DFT results

| formula | space group | system | theory | remark | result |
|---|---|---|---|---|---|
| Ca2Fe(BO3)2 | P-1 | - | r²SCAN+U | - | density of states effective mass for electrons 9.0 m_0; CB effective density of states at 300 K 6.8e+20 cm^-3; spacing of the two lowest conduction bands in the spin channel of the CBM 0.09 eV; hole effective mass 19 m_0; valence-band density-of-states effective mass 15 m_0; valence-band effective DOS at 300 K 1.4e+21 cm^-3 |
| Bi4V2O11 | P-1 | Mo on V's site | r²SCAN with HSE06 band edges | further charges may be stable | free-to-bound emission linewidth at 300 K (hole capture in charge state 0) 0.57 eV |
| monoclinic NbAlO₄ | - | F incorporated on the O sublattice, most favourable growth environment for this defect, position 4i, (x, y, z) = (0.14, 0, 0.03) | r²SCAN with HSE06 band edges | - | E_form (EF at midgap) -0.71 eV |
| C₃H₅N₄NaO₆ | P2₁/c, monoclinic | - | r²SCAN+rVV10 | - | me* (2° from [001]) 11 m_0; me* at 2° from the (100) plane normal 23 m_0 |
| Ag₂ScNaCl₆ | R3, rhombohedral | at 3 GPa | DFT-HSE06 | doubtful | electron effective mass 2.47 m_0 |
| Sr2LaZn3 | Cmmm | - | DFT-r2SCAN | - | absorption cross section per unit volume of a small sphere in water from 400 to 700 nm 29 μm²/μm³; absorption cross section per unit volume of a small sphere in water from 700 to 1350 nm 6.5 μm²/μm³ |
| Hf₂VS₃Se₃ | P3m1, trigonal | - | DFT-PBEsol | doubtful: it includes the strain energy of another functional's geometry | ΔHf -1.3 eV per atom |
| (201̄)-oriented monoclinic VTe₂ surface | - | top layer 2 Te, then Te | r²SCAN+rVV10 | - | cleavage energy Ecl 28.8 meV/Å^2; isotropic part of the surface stress tensor (positive for tension) 0.3 N/m |
| Mg₃LiKO₄ | Cm, monoclinic | - | DFT-PBEsol | - | lowest zone-centre optic mode frequency (negative when imaginary) 104.9 cm⁻¹; average high-frequency dielectric constant 3.074; isotropically averaged refractive index n(λ → ∞) 1.753 |
| Ir₂CoLa₆ | P2₁/c, monoclinic | - | DFT-r2SCAN | - | minimum La–Co interatomic distance 2.62 angstrom; minimum La–Ir interatomic distance 2.86 angstrom |
| FeCrTa₂ | Cmcm, orthorhombic | - | DFT-r2SCAN | - | ΔHf 0.1 eV per atom |
| GeS | P2₁/m, monoclinic | - | r²SCAN+rVV10 | - | per-axis rms displacement of Ge atoms from equilibrium at 0 K 0.048 angstrom; per-axis rms displacement of S atoms from equilibrium at 0 K 0.055 angstrom |
| Ta₂CrO₅N | P1, triclinic | - | r²SCAN+U | - | Curie–Weiss temperature -17 K |
| ZnMn₂Sc₆ | Immm, orthorhombic | - | DFT-r2SCAN | - | average QTAIM charge of Sc 1.09 e; average QTAIM charge of Mn -2.10 e; average QTAIM charge of Zn -2.35 e |
| Ge3Si | P3m1 | - | DFT-r2SCAN | - | ρ_calc 4.64 g/cm³; energy relative to competing phases 25 meV/atom; cohesive energy (E_coh) 4.05 eV per atom |
| Cu₇Ru | P4/mmm, tetragonal | - | DFT-PBEsol | - | calculated bandgap energy 0.0 eV |